Computed values

At the r²SCAN level, rhombohedral Ti3Nb2V2N7 (space group R3m, no. 160) (at 20 GPa) shows a ΔV/V0 of -5.521 %. At the HSE06 + spin-orbit coupling level, ZnTe/InAs on GaSb(110) shows a valence band lineup (first layer measured from the second layer) of -0.130 eV, a theoretical band gap of the first layer of 1.953 eV and a theoretical band gap of the second layer of 0.253 eV. At the r2SCAN+U level, monoclinic Mg2V3O8 (space group C2/m, no. 12) shows a formation energy of -2.6 eV/atom. At the r²SCAN level, CdAl2SeS3 (space group P1) (at 600 K) shows a lattice thermal conductivity along the a axis within a single 100 nm grain of 1.7 W/mK, an intragrain lattice thermal conductivity along b for a grain size of 100 nm of 1.6 W/mK and a lattice thermal conductivity along the c axis within a single 100 nm grain of 1.8 W/mK. According to r2SCAN+rVV10, monoclinic BiSb3Te3S3 (space group Cm, no. 8) has a band gap pressure coefficient of -260 meV/GPa, a theoretical bandgap volume deformation potential αV of 4.51 eV, a theoretical dE_g^dir/d ln V of 4.51 eV and an incompressibility K of 17.4 GPa. At the r2SCAN+U+rVV10 level, AgCu2PuCl8 (space group P-1) shows a magnetisation μ0M of 0.040 T. According to MS2, WC-type MoP has a D(E) averaged from about 0.2 eV below to about 0.2 eV above EF of 0.386 states/eV per atom and an average band velocity magnitude at EF of 6.220 10⁵ m/s. At the r²SCAN level, orthorhombic AgScHfS4 (space group Imma, no. 74) (at 600 K) shows a lattice thermal conductivity along the a axis within a single 100 nm grain of 1.1 W/mK, an intragrain lattice thermal conductivity along b for a grain size of 100 nm of 1.1 W/mK and a lattice thermal conductivity along the c axis within a single 100 nm grain of 0.91 W/mK. At the r²SCAN level, cubic LaCr2Al20 (space group Fd-3m, no. 227) shows a mean Bader charge on lanthanum atoms of 1.06 e, a mean Bader charge on chromium atoms of -1.40 e and a mean Bader charge on aluminum atoms of 0.09 e. According to r2SCAN+U and HSE06, MnPtSbO6 (space group Pc) (remark: signs depend on the cell's orientation) has a piezoelectric tensor component e31 of 0.37 C m⁻², a piezoelectric tensor component e32 of 0.39 C m⁻², a piezoelectric tensor component e33 of -0.54 C m⁻² and a piezoelectric tensor component e35 of -0.11 C m⁻². At the r2SCAN + spin-orbit coupling level, electrons in AgBi3S5 (space group C2/m) (remark: The undoped crystal's own electrons and holes change the coefficient by 10 μV/K or more up to 10¹⁹ per cm³ at 600 K and up to 10¹⁹ at 900 K, and the second set's often at heavier doping and lower temperature too. Those values hang on the gap, and on giving electrons and holes the same relaxation time. r2SCAN usually makes a gap too narrow) shows a thermopower at 300 K for a doping level of 1e+18 cm⁻³ of -430 uV/K, a thermopower at 300 K for a doping level of 1e+19 cm⁻³ of -239 uV/K, a thermopower at 300 K for a doping level of 1e+20 cm⁻³ of -86 uV/K and a thermopower at 300 K for a doping level of 1e+21 cm⁻³ of -13 uV/K. At the r2SCAN+rVV10 level, a 2D slab of monoclinic TaMoReSe6 (space group Cm, no. 8) (2 layers) shows a cleavage energy Ecl of 0.4 J/m2. According to GGA-PBEsol, Al3Ni4 (space group I4/mmm) has a D(E) averaged from about 0.2 eV below to about 0.2 eV above EF of 0.617 states/eV per atom. At the HSE06 level, trigonal InGa2Al3Sb6 (space group P3m1, no. 156) (at 1 GPa) shows a frequency of the lowest Γ-point optical mode (negative values denote imaginary frequencies) of 29.96 1/cm. According to r²SCAN, Pd12Al3Sb (space group P4/mmm) has a DOS at the Fermi level of 0.64 per eV per atom. At the r2SCAN+rVV10 level, monoclinic Na2PbHfCl8 (space group P2/m, no. 10) shows a [101] hole mass of 0.32 m_e and a hole mass along the b-axis of 1.6 m_e.